r²SCAN+rVV10 gives TaO2 in I41/amd an E$_{form}$ of -2.8 eV atom⁻¹.

r²SCAN gives Pt2CuGa in I4/mmm an E$_{form}$ of -0.5 eV atom⁻¹.

PBE gives GdAgPb in P6$_{3}$/mmc, hexagonal an E$_{form}$ of -0.4 eV atom⁻¹.

r²SCAN predicts that Cs2TlCuF6 in Fm-3m has an E$_{form}$ of -2.4 eV atom⁻¹.

r²SCAN gives K$_{2}$NbO$_{3}$(OH) in P1, triclinic an E$_{form}$ of -2.3 eV atom⁻¹.

rev-vdW-DF2 predicts that ordered SrBiI$_{0.5}$Br$_{0.5}$ in P4/nmm, tetragonal has an E$_{form}$ of -1.3 eV atom⁻¹.

HSE06 gives LN-type ZnSnO$_{3}$ an E$_{form}$ of -1.6 eV atom⁻¹.

r²SCAN+rVV10 predicts that Ag2SrSiS4 in I222 has an E$_{form}$ of -1.0 eV atom⁻¹.

PBE predicts that Ba2Y2S5 in C2/m has an E$_{form}$ of -2.1 eV atom⁻¹.

r²SCAN predicts that Cu$_{3}$Mn$_{2}$Cl$_{10}$ in C2/m, monoclinic has an E$_{form}$ of -1.1 eV atom⁻¹.

PBEsol predicts that B$_{3}$PAsSb in Imm2, orthorhombic has an E$_{form}$ of 0.1 eV atom⁻¹.

r²SCAN+rVV10 gives Rb2HgI4 in P21 an E$_{form}$ of -1.1 eV atom⁻¹.

PBE gives Ba$_{5}$PtTlGe in Fmmm, orthorhombic an E$_{form}$ of -0.5 eV atom⁻¹.

r²SCAN+rVV10 gives HfReSi in P$\bar{6}$2m, hexagonal an E$_{form}$ of -0.9 eV atom⁻¹.

LDA gives CdZrO$_{3}$ in R$\bar{3}$, rhombohedral an E$_{form}$ of -2.8 eV atom⁻¹.

r²SCAN gives LaAgAs in P4/nmm, tetragonal an E$_{form}$ of -1.1 eV atom⁻¹.

PBEsol gives Na$_{4}$AuCd in I422, tetragonal an E$_{form}$ of -0.1 eV atom⁻¹.

r²SCAN+D4 predicts that AgAuPS$_{3}$ in C2, monoclinic has an E$_{form}$ of -0.2 eV atom⁻¹.

r²SCAN gives K2LiVO4 in I-4 an E$_{form}$ of -2.4 eV atom⁻¹.

r²SCAN gives ordered Hf$_{0.5}$Zr$_{0.5}$SnO$_{4}$ in P2, monoclinic an E$_{form}$ of -2.8 eV atom⁻¹.

r²SCAN+rVV10 predicts that Cd3AsCl3 in Pnma has an E$_{form}$ of -1.0 eV atom⁻¹.

PBE gives ordered Ta$_{0.5}$Nb$_{0.5}$O$_{2}$ in Cmmm, orthorhombic an E$_{form}$ of -2.6 eV atom⁻¹.

r²SCAN gives Na5(HPO4)(PO4) in Pm an E$_{form}$ of -2.2 eV atom⁻¹.

r²SCAN+rVV10 gives LiInGeS4 in Pc an E$_{form}$ of -0.8 eV atom⁻¹.

r²SCAN predicts that TlLu$_{6}$Sc$_{5}$O$_{18}$ in P2$_{1}$/c, monoclinic has an E$_{form}$ of -3.5 eV atom⁻¹.

r²SCAN gives YNi$_{2}$Ge$_{3}$ in I4/mmm, tetragonal an E$_{form}$ of -0.6 eV atom⁻¹.

r²SCAN+U gives NbVO$_{4}$ in I4$_{1}$md, tetragonal an E$_{form}$ of -2.8 eV atom⁻¹.

PBEsol predicts that ordered In$_{0.2}$Ga$_{0.8}$As$_{0.4}$P$_{0.6}$ in P1, triclinic has an E$_{form}$ of -0.3 eV atom⁻¹.

HSE06+D3 predicts that bütschliite K$_{2}$Ca(CO$_{3}$)$_{2}$ has an E$_{form}$ of -2.2 eV atom⁻¹.

HSE06 predicts that Li$_{4}$H(NH$_{2}$)$_{3}$ in P1, triclinic has an E$_{form}$ of -0.5 eV atom⁻¹.

r²SCAN predicts that Ba$_{4}$Pd$_{3}$As$_{3}$ in Amm2, orthorhombic has an E$_{form}$ of -1.1 eV atom⁻¹.

PBEsol predicts that TiAgCuRu in P4mm, tetragonal has an E$_{form}$ of -0.1 eV atom⁻¹.